Calculated properties

InF3 (indium fluoride) (#62) | r²SCAN shifted to the HSE06 gap | RI (long-wavelength limit): 1.58 | high-frequency dielectric constant: 2.51 | n at 589 nm: 1.60 | birefringence Δn at long wavelengths: 0.036 | Δn(589 nm): 0.036 | V-number: 67 [measured: InF3 (R-3c): refractive index 1.453 (at 589 nm)]
Ga5In3N6As2 (P3m1) | PBEsol | lowest q = 0 optical phonon frequency ν_opt (minus sign if imaginary): 16.47 cm^-1
CuCdGaS3 (#8) | HSE06 | high-frequency dielectric constant: 5.98 | lowest optical phonon frequency ω_opt(Γ): 60 cm^-1 | highest phonon frequency at Γ with the non-analytical term correction: 399 cm^-1
La2PdAg (#38) | r²SCAN | Vzz(Pd): -5.35 ×10²¹ V/m² | ηQ(Pd): 0.85 | Pd NQCC (absolute value): 85.3 MHz | maximum palladium nuclear quadrupole resonance (NQR) frequency: 23.1 MHz | Vzz(Ag): -5.45 ×10²¹ V/m² | ηQ(Ag): 0.90
AgCuSn (#107) | HSE06 | lowest q = 0 optical phonon frequency ν_opt (minus sign if imaginary): 85.64 cm^-1
Y2CoIr3Si4 (#115) | r²SCAN | Vzz(Y): 4.48 ×10²¹ V/m² | ηQ(Y): 0.14 | Vzz(Co): -4.79 ×10²¹ V/m² | ηQ(Co): 0.00 | Co NQCC (absolute value): 48.7 MHz | maximum cobalt nuclear quadrupole resonance (NQR) frequency: 10.4 MHz
AgCd2GaSe4 (#121), vacant Se site (Va_Se) | r²SCAN+rVV10 with HSE06 band edges | charge-state transition level (2+/0) referenced to the VBM: 0.54 eV | charge-state transition level (2+/0) under the CBM: 0.91 eV
Mg2InSn2 (#127) | r²SCAN | V/N: 25 Å^3/atom